{"compound": "NbAg2", "space_group": "P6/mmm", "method": "DFT (PBEsol)", "volume of the conventional unit cell (3 atoms) [Å³]": 50.03}
{"compound": "hexagonal perovskite CsCdCl3", "method": "r2SCAN+rVV10", "volume of the conventional unit cell (30 atoms) [Å³]": 867.0, "volume per atom [Å³]": 28.90}